{"compound": "KPu2Cl6", "space_group": "P-31m", "method": "HSE06", "calculated bandgap [eV]": 0.22}
{"compound": "MgScIr4", "space_group": "F-43m, #216", "system": "ε_[111] = -0.5%, uniaxial", "method": "r2SCAN", "calculated bandgap [eV]": 0.00}
{"compound": "zinc-blende aluminium antimonide", "system": "under biaxial strain of +1.5% in the (110) plane", "method": "HSE06", "calculated bandgap [eV]": 1.66, "experiment": "unstrained AlSb (cubic, F-43m): band gap 1.62 eV (298 K)"}
{"compound": "C20H10F6", "space_group": "C2/c, #15", "method": "HSE06", "calculated bandgap [eV]": 2.92}
{"compound": "ordered Mg0.75Cd0.25", "space_group": "Fm-3m, #225", "method": "SOGGA", "calculated bandgap [eV]": 0.00}
{"compound": "K2Ru(NO)(NO2)2Cl3", "space_group": "P21/m", "method": "HSE06", "calculated bandgap [eV]": 3.52}
{"compound": "TiCo", "space_group": "Pm-3m, #221", "method": "WC", "calculated bandgap [eV]": 0.00, "experiment": "band gap 0 eV (a metal, no gap)"}
{"compound": "spinel CdCr2Se4", "space_group": "Fd-3m", "method": "HSE06", "calculated bandgap [eV]": 1.26, "experiment": "optical gap 1.3 eV (spinel, 298 K)"}
{"compound": "CaLaCo4", "space_group": "R3m, #160", "method": "r2SCAN", "calculated bandgap [eV]": 0.00}
{"compound": "TiMoPtNi", "space_group": "Pmmm, #47", "system": "at the lattice parameters of VMoPtNi", "method": "r2SCAN", "calculated bandgap [eV]": 0.00}
{"compound": "Sr3Au4Al7", "space_group": "C2/m, #12", "method": "r2SCAN", "calculated bandgap [eV]": 0.00}
{"compound": "Sr3BrCl5", "space_group": "C2/m, #12", "method": "HSE06", "calculated bandgap [eV]": 6.28}
{"compound": "LaCu6Au6", "space_group": "Immm, #71", "method": "r2SCAN", "calculated bandgap [eV]": 0.00}
{"compound": "In3Se4", "space_group": "P-43m", "method": "r2SCAN+rVV10", "calculated bandgap [eV]": 0.00, "experiment": "In3Se4 (phase not stated): optical gap 0.55 eV (approximate, self-doped n-type)"}
{"compound": "InSbF6", "space_group": "C2/m, #12", "method": "DD-PBE0", "calculated bandgap [eV]": 5.84}
{"compound": "TiZr2S6", "space_group": "C2/m", "method": "RS-DDH", "calculated bandgap [eV]": 1.12}
{"compound": "WPd2", "space_group": "I4/mmm, #139", "method": "HSEsol", "calculated bandgap [eV]": 0.00}
{"compound": "Ca3MgPSbI2", "space_group": "Pm, #6", "system": "at the lattice parameters of Ca3MgPAsI2", "method": "DSH", "calculated bandgap [eV]": 1.49}
{"compound": "Ni5Cu2Zn", "space_group": "I4/mmm, #139", "method": "r2SCAN", "calculated bandgap [eV]": 0.00}
{"compound": "MgNb2Ni3", "space_group": "P4/mmm, #123", "system": "under biaxial strain of +1.6% in the (001) plane", "method": "HSEsol", "calculated bandgap [eV]": 0.00}
{"compound": "ZrNb2C2", "space_group": "R-3m, #166", "method": "LDA", "calculated bandgap [eV]": 0.00}
{"compound": "ZrGeO4", "space_group": "Cmmm", "method": "LDA", "calculated bandgap [eV]": 1.27}
{"compound": "Sr2Zn2Ga", "space_group": "C2/m, #12", "method": "r2SCAN", "calculated bandgap [eV]": 0.00}
{"compound": "TbBiO3", "space_group": "R3c", "method": "HSE06", "remark": "4f levels left out", "calculated bandgap [eV]": 4.44}
{"compound": "L21 TaFe2Al", "system": "under biaxial strain of +0.8% in the (110) plane", "method": "HSE06", "calculated bandgap [eV]": 1.69}
{"compound": "Zr8Ta3SbO26", "space_group": "P1, #1", "method": "HSE06", "calculated bandgap [eV]": 4.88}
{"compound": "Nb2Ir2GaSb", "space_group": "I-42d", "method": "r2SCAN", "calculated bandgap [eV]": 0.55}
{"compound": "RbCu2I3", "space_group": "Cmcm, #63", "method": "r2SCAN+rVV10", "calculated bandgap [eV]": 2.65}
{"compound": "ordered FeSn0.5Ge0.5", "space_group": "P-3m1, #164", "method": "r2SCAN", "calculated bandgap [eV]": 0.00}
{"compound": "BaAgCrTe3", "space_group": "P21/m, #11", "method": "HSE06", "calculated bandgap [eV]": 0.61}
{"compound": "Fe2CoIr6", "space_group": "P-31m", "system": "+3% biaxial strain in the (0001) plane", "method": "PBEsol+SOC", "calculated bandgap [eV]": 0.00}
{"compound": "Ba2PbS3", "space_group": "P-3m1, #164", "method": "r2SCAN50", "calculated bandgap [eV]": 5.00}